Simulation summary

At the DFT-r2SCAN level, Au7Pd5 (space group C2/m) shows an electrons per atom (filled shells, Pd 4d) of 9.4, a band centre from the Fermi level (filled shells, Pd 4d) of -1.97 eV, an electrons per atom (filled shells, Au 5d) of 9.7 and a band centre from the Fermi level (filled shells, Au 5d) of -3.94 eV.
At the DFT-r2SCAN level, Al4Hf3Zn2 (space group C2/m) shows a plasma frequency of 3.88 eV, a rms Fermi velocity of 6.29 ×10⁵ m/s, a resistivity times mean free path of 21.9 ×10⁻¹⁶ Ω m², a lowest plasma frequency of 2.51 eV, a highest plasma frequency of 5.67 eV and a resistivity times mean free path along best axis of 11.3 ×10⁻¹⁶ Ω m².
According to r²SCAN+rVV10, Ga2SnBr6 (space group R3) has an energy of formation of -0.83 eV/atom.
At the r²SCAN with HSE06 band edges level, Sb vacancy in Sr3Ga3SbSi2O14 (space group P321) shows a transition level above valence band (-4/-5) of 3.98 eV and a transition level below conduction band (-4/-5) of 1.54 eV.
According to r²SCAN+rVV10, MnS4V (space group P2/m) has a shear modulus of 25.7 GPa, a Young's modulus of 64.1 GPa, a Poisson ratio of 0.25, a density of 3.61 g/cm³, a hydrostatic bulk modulus of 32.1 GPa and a universal anisotropy index of 3.4.
According to r²SCAN+rVV10 shifted to the HSE06 gap, MoP4Rb6 (space group P6_3mc) has a refractive index at 589 nm (across c) of 3.67 and a refractive index at 589 nm (along c) of 3.33.
According to DFT-r2SCAN, Nb3Rh2V3 (space group R32) has a mean interband ε2 from 800 to 2500 nm of 71.
According to DFT-PBEsol, Cu5Mg (space group R32) has a volume of 12.3 Å³/atom.